Computed values

r2SCAN predicts that DyAgSi (space group P-62m) has an imaginary dielectric function ε2 (interband only) at 0.5 eV of 23, an imaginary dielectric function ε2 (interband only) at 0.75 eV of 15, an imaginary dielectric function ε2 (interband only) at 1 eV of 19, an imaginary dielectric function ε2 (interband only) at 1.25 eV of 24, an imaginary dielectric function ε2 (interband only) at 1.5 eV of 21 and an imaginary dielectric function ε2 (interband only) at 2 eV of 17.
r2SCAN predicts that hexagonal Pd6Ge2Si (space group P-62m, #189) has an imaginary dielectric function ε2 (interband only) at 3 eV of 13 and an imaginary dielectric function ε2 (interband only) at 5 eV of 7.8.
r2SCAN predicts that hexagonal InAu3Mg5 (space group P6_3/mcm, #193) has an imaginary dielectric function ε2 (interband only) at 0.5 eV of 152, an imaginary dielectric function ε2 (interband only) at 0.75 eV of 72, an imaginary dielectric function ε2 (interband only) at 1 eV of 55, an imaginary dielectric function ε2 (interband only) at 1.25 eV of 34, an imaginary dielectric function ε2 (interband only) at 1.5 eV of 25 and an imaginary dielectric function ε2 (interband only) at 2 eV of 14.
r²SCAN+rVV10 predicts that tetragonal MgY4Te5 (space group I4/m, #87) has an imaginary dielectric function ε2 (interband only) at 0.5 eV of 53, an imaginary dielectric function ε2 (interband only) at 0.75 eV of 24, an imaginary dielectric function ε2 (interband only) at 1 eV of 13, an imaginary dielectric function ε2 (interband only) at 1.25 eV of 6.5, an imaginary dielectric function ε2 (interband only) at 1.5 eV of 5.5 and an imaginary dielectric function ε2 (interband only) at 2 eV of 2.8.
r2SCAN gives Zr2Pt4Al3 (space group Cmce) an imaginary dielectric function ε2 (interband only) at 0.5 eV of 53, an imaginary dielectric function ε2 (interband only) at 0.75 eV of 40, an imaginary dielectric function ε2 (interband only) at 1 eV of 35, an imaginary dielectric function ε2 (interband only) at 1.25 eV of 31, an imaginary dielectric function ε2 (interband only) at 1.5 eV of 27 and an imaginary dielectric function ε2 (interband only) at 2 eV of 18.
r2SCAN gives Sc3ZrCu2 (space group P4mm) an imaginary dielectric function ε2 (interband only) at 0.5 eV of 80, an imaginary dielectric function ε2 (interband only) at 0.75 eV of 52, an imaginary dielectric function ε2 (interband only) at 1 eV of 35, an imaginary dielectric function ε2 (interband only) at 1.25 eV of 25, an imaginary dielectric function ε2 (interband only) at 1.5 eV of 20 and an imaginary dielectric function ε2 (interband only) at 2 eV of 18.
r2SCAN gives CaMnCoSi2 (space group I-4m2) an imaginary dielectric function ε2 (interband only) at 0.5 eV of 21, an imaginary dielectric function ε2 (interband only) at 0.75 eV of 19, an imaginary dielectric function ε2 (interband only) at 1 eV of 21, an imaginary dielectric function ε2 (interband only) at 1.25 eV of 24, an imaginary dielectric function ε2 (interband only) at 1.5 eV of 20 and an imaginary dielectric function ε2 (interband only) at 2 eV of 17.
r2SCAN gives orthorhombic Ir3RuTi4 (space group Fmmm, #69) an imaginary dielectric function ε2 (interband only) at 3 eV of 27 and an imaginary dielectric function ε2 (interband only) at 5 eV of 15.
r²SCAN+rVV10 gives monoclinic Y4GeBi2Se (space group P2/m, #10) an imaginary dielectric function ε2 (interband only) at 0.5 eV of 22, an imaginary dielectric function ε2 (interband only) at 0.75 eV of 12, an imaginary dielectric function ε2 (interband only) at 1 eV of 15, an imaginary dielectric function ε2 (interband only) at 1.25 eV of 13, an imaginary dielectric function ε2 (interband only) at 1.5 eV of 12 and an imaginary dielectric function ε2 (interband only) at 2 eV of 11.
r2SCAN gives C15 Rh2Gd an imaginary dielectric function ε2 (interband only) at 3 eV of 14 and an imaginary dielectric function ε2 (interband only) at 5 eV of 8.3.
r2SCAN predicts that MgPt4Al3 (space group Pmma) has an imaginary dielectric function ε2 (interband only) at 3 eV of 9.3 and an imaginary dielectric function ε2 (interband only) at 5 eV of 6.2.
r2SCAN gives orthorhombic Zn8AuPt2 (space group Immm, #71) an imaginary dielectric function ε2 (interband only) at 0.5 eV of 73, an imaginary dielectric function ε2 (interband only) at 0.75 eV of 60, an imaginary dielectric function ε2 (interband only) at 1 eV of 48, an imaginary dielectric function ε2 (interband only) at 1.25 eV of 32, an imaginary dielectric function ε2 (interband only) at 1.5 eV of 26 and an imaginary dielectric function ε2 (interband only) at 2 eV of 14.
r2SCAN gives Y2ZrGaN (space group P4/mmm) an imaginary dielectric function ε2 (interband only) at 3 eV of 12 and an imaginary dielectric function ε2 (interband only) at 5 eV of 7.5.
r2SCAN gives TmCu4Al8 (space group I4/mmm) an imaginary dielectric function ε2 (interband only) at 0.5 eV of 80, an imaginary dielectric function ε2 (interband only) at 0.75 eV of 78, an imaginary dielectric function ε2 (interband only) at 1 eV of 56, an imaginary dielectric function ε2 (interband only) at 1.25 eV of 51, an imaginary dielectric function ε2 (interband only) at 1.5 eV of 41 and an imaginary dielectric function ε2 (interband only) at 2 eV of 34.
r2SCAN gives SrPd2InGa2 (space group P-3m1) an imaginary dielectric function ε2 (interband only) at 3 eV of 8.3 and an imaginary dielectric function ε2 (interband only) at 5 eV of 4.8.
r2SCAN gives CoPt5 (space group P4/mmm) an imaginary dielectric function ε2 (interband only) at 3 eV of 12 and an imaginary dielectric function ε2 (interband only) at 5 eV of 5.3.
r2SCAN gives tetragonal PuSrGe (space group P4/nmm, #129) an imaginary dielectric function ε2 (interband only) at 3 eV of 12 and an imaginary dielectric function ε2 (interband only) at 5 eV of 5.8.
r2SCAN predicts that cubic AgNi6La12 (space group Im-3, #204) has an imaginary dielectric function ε2 (interband only) at 3 eV of 12 and an imaginary dielectric function ε2 (interband only) at 5 eV of 5.5.
r2SCAN gives Ca8IrSn2 (space group C2/m) an imaginary dielectric function ε2 (interband only) at 3 eV of 9.5 and an imaginary dielectric function ε2 (interband only) at 5 eV of 4.1.
r2SCAN predicts that orthorhombic CrVB4 (space group Immm, #71) has an imaginary dielectric function ε2 (interband only) at 3 eV of 12 and an imaginary dielectric function ε2 (interband only) at 5 eV of 8.3.
r2SCAN predicts that rhombohedral Ga2Ni3Mg2 (space group R-3m, #166) has an imaginary dielectric function ε2 (interband only) at 0.5 eV of 42, an imaginary dielectric function ε2 (interband only) at 0.75 eV of 49, an imaginary dielectric function ε2 (interband only) at 1 eV of 32, an imaginary dielectric function ε2 (interband only) at 1.25 eV of 28, an imaginary dielectric function ε2 (interband only) at 1.5 eV of 17 and an imaginary dielectric function ε2 (interband only) at 2 eV of 13.
r2SCAN predicts that MgHf3Zn4 (space group Pmmm) has an imaginary dielectric function ε2 (interband only) at 0.5 eV of 45, an imaginary dielectric function ε2 (interband only) at 0.75 eV of 38, an imaginary dielectric function ε2 (interband only) at 1 eV of 31, an imaginary dielectric function ε2 (interband only) at 1.25 eV of 34, an imaginary dielectric function ε2 (interband only) at 1.5 eV of 28 and an imaginary dielectric function ε2 (interband only) at 2 eV of 23.
r2SCAN gives TiNb3Ga2C2 (space group P3m1) an imaginary dielectric function ε2 (interband only) at 0.5 eV of 59, an imaginary dielectric function ε2 (interband only) at 0.75 eV of 34, an imaginary dielectric function ε2 (interband only) at 1 eV of 28, an imaginary dielectric function ε2 (interband only) at 1.25 eV of 27, an imaginary dielectric function ε2 (interband only) at 1.5 eV of 22 and an imaginary dielectric function ε2 (interband only) at 2 eV of 18.
r²SCAN+rVV10 gives tetragonal InFeO (space group P4/mmm, #123) an imaginary dielectric function ε2 (interband only) at 0.5 eV of 44, an imaginary dielectric function ε2 (interband only) at 0.75 eV of 30, an imaginary dielectric function ε2 (interband only) at 1 eV of 28, an imaginary dielectric function ε2 (interband only) at 1.25 eV of 19, an imaginary dielectric function ε2 (interband only) at 1.5 eV of 19 and an imaginary dielectric function ε2 (interband only) at 2 eV of 13.
r2SCAN gives tetragonal SnPd2Y5 (space group I4/mcm, #140) an imaginary dielectric function ε2 (interband only) at 0.5 eV of 65, an imaginary dielectric function ε2 (interband only) at 0.75 eV of 47, an imaginary dielectric function ε2 (interband only) at 1 eV of 35, an imaginary dielectric function ε2 (interband only) at 1.25 eV of 25, an imaginary dielectric function ε2 (interband only) at 1.5 eV of 19 and an imaginary dielectric function ε2 (interband only) at 2 eV of 15.
r2SCAN predicts that Ba5LaPd4 (space group C2/m) has an imaginary dielectric function ε2 (interband only) at 3 eV of 8.1 and an imaginary dielectric function ε2 (interband only) at 5 eV of 2.9.
r2SCAN predicts that tetragonal Zn8Y (space group I4/mmm, #139) has an imaginary dielectric function ε2 (interband only) at 0.5 eV of 60, an imaginary dielectric function ε2 (interband only) at 0.75 eV of 77, an imaginary dielectric function ε2 (interband only) at 1 eV of 83, an imaginary dielectric function ε2 (interband only) at 1.25 eV of 73, an imaginary dielectric function ε2 (interband only) at 1.5 eV of 47 and an imaginary dielectric function ε2 (interband only) at 2 eV of 25.
r2SCAN gives monoclinic PdYGe3 (space group P2/m, #10) an imaginary dielectric function ε2 (interband only) at 3 eV of 16 and an imaginary dielectric function ε2 (interband only) at 5 eV of 8.5.
r2SCAN predicts that orthorhombic GaAg5Sc6 (space group Cmmm, #65) has an imaginary dielectric function ε2 (interband only) at 3 eV of 8.5 and an imaginary dielectric function ε2 (interband only) at 5 eV of 8.3.
r2SCAN gives orthorhombic Ir3W2B5 (space group Imm2, #44) an imaginary dielectric function ε2 (interband only) at 0.5 eV of 43, an imaginary dielectric function ε2 (interband only) at 0.75 eV of 40, an imaginary dielectric function ε2 (interband only) at 1 eV of 31, an imaginary dielectric function ε2 (interband only) at 1.25 eV of 27, an imaginary dielectric function ε2 (interband only) at 1.5 eV of 31 and an imaginary dielectric function ε2 (interband only) at 2 eV of 22.
r2SCAN gives monoclinic Al11CoY (space group C2/m, #12) an imaginary dielectric function ε2 (interband only) at 3 eV of 20 and an imaginary dielectric function ε2 (interband only) at 5 eV of 5.4.
r2SCAN predicts that tetragonal Ir2LaSi (space group I4_1/amd, #141) has an imaginary dielectric function ε2 (interband only) at 0.5 eV of 32, an imaginary dielectric function ε2 (interband only) at 0.75 eV of 32, an imaginary dielectric function ε2 (interband only) at 1 eV of 27, an imaginary dielectric function ε2 (interband only) at 1.25 eV of 31, an imaginary dielectric function ε2 (interband only) at 1.5 eV of 28 and an imaginary dielectric function ε2 (interband only) at 2 eV of 23.